r2SCAN+rVV10 with HSE06 band edges gives the WS2(0001) (P63/mmc)/MgF2(101) (P42/mnm) heterojunction a VBM of WS2 relative to MgF2 of 5.18 eV and a CBM of WS2 relative to MgF2 of -2.95 eV. r2SCAN+rVV10 gives P-4m2 AlGaAs2(100) [zincblende (110)] on I-42d CuAlSe2(110) (remark: not checked against measurements) a VBM of AlGaAs2 relative to CuAlSe2 of 0.12 eV and a CBM of AlGaAs2 relative to CuAlSe2 of -0.03 eV. r2SCAN+rVV10 with HSE06 band edges gives the Rb2Te(110) (Fm-3m)/CuInSe2(110) (I-42d) heterojunction a VBM of Rb2Te relative to CuInSe2 of -0.717 eV and a CBM of Rb2Te relative to CuInSe2 of 1.06 eV. r2SCAN+rVV10 with HSE06 band edges gives the Ca2Ge(001) (Pnma)/KI(100) (Fm-3m) heterojunction a VBM of Ca2Ge relative to KI of 4.06 eV and a CBM of Ca2Ge relative to KI of 0.0428 eV. r2SCAN+rVV10 with HSE06 band edges predicts that the BiNbO4(010) (Pnna)/PbZrO3(011) (Pbam) heterojunction has a VBM of BiNbO4 relative to PbZrO3 of -0.59 eV. r2SCAN+rVV10 with HSE06 band edges gives the Bi2O2Se(112) (I4/mmm)/ScAl3N4(010) (Cm) [wurtzite (11-20)] heterojunction a VBM of Bi2O2Se relative to ScAl3N4 of 0.81 eV. r2SCAN+rVV10 with HSE06 band edges predicts that the CaGeN2(110) (I-42d)/CaZnF4(001) (I41/a) heterojunction has a VBM of CaGeN2 relative to CaZnF4 of 4.17 eV and a CBM of CaGeN2 relative to CaZnF4 of 0.359 eV. r2SCAN+rVV10 with HSE06 band edges gives the CuScS2(11-20) (P3m1)/ZnTe(110) (F-43m) heterojunction a VBM of CuScS2 relative to ZnTe of -0.345 eV and a CBM of CuScS2 relative to ZnTe of -0.530 eV. r2SCAN+rVV10 with HSE06 band edges gives the AlGaAs2(100) (P-4m2) [zincblende (110)]/BaB2Se6(001) (Cmce) heterojunction a VBM of AlGaAs2 relative to BaB2Se6 of -0.10 eV and a CBM of AlGaAs2 relative to BaB2Se6 of -0.94 eV. r2SCAN+rVV10 with HSE06 band edges predicts that the BaSiO3(001) (P212121)/GeSb2Te4(0001) (R-3m) heterojunction has a VBM of BaSiO3 relative to GeSb2Te4 of -2.10 eV and a CBM of BaSiO3 relative to GeSb2Te4 of 4.13 eV. r2SCAN+rVV10 with HSE06 band edges predicts that the BaF2(110) (Fm-3m)/Ta3N5(001) (Cmcm) heterojunction has a VBM of BaF2 relative to Ta3N5 of -5.18 eV and a CBM of BaF2 relative to Ta3N5 of 1.42 eV. r2SCAN+rVV10 with HSE06 band edges gives C2/c ZrMo2O8(001) on Cmc21 Sr2Nb2O7(010) a VBM of ZrMo2O8 relative to Sr2Nb2O7 of -0.59 eV and a CBM of ZrMo2O8 relative to Sr2Nb2O7 of -0.31 eV. r2SCAN+rVV10 with HSE06 band edges predicts that the FeP2(010) (Pnnm)/GeSb2Te4(0001) (R-3m) heterojunction has a VBM of FeP2 relative to GeSb2Te4 of -1.03 eV. r2SCAN+rVV10 with HSE06 band edges predicts that the BaNb2O6(010) (C2221)/Cu2SiSe3(010) (Cc) heterojunction has a VBM of BaNb2O6 relative to Cu2SiSe3 of -3.60 eV and a CBM of BaNb2O6 relative to Cu2SiSe3 of -0.67 eV. r2SCAN+rVV10 with HSE06 band edges gives Cmc21 SrBi2Ta2O9(100) on Fdd2 Au2O3(010) a VBM of SrBi2Ta2O9 relative to Au2O3 of -0.221 eV and a CBM of SrBi2Ta2O9 relative to Au2O3 of 1.01 eV. r2SCAN+rVV10 with HSE06 band edges gives R-3 ZnTiO3(10-14) on R-3 MgTiO3(10-14), fit 2 a VBM of ZnTiO3 relative to MgTiO3 of 0.417 eV and a CBM of ZnTiO3 relative to MgTiO3 of -0.0884 eV.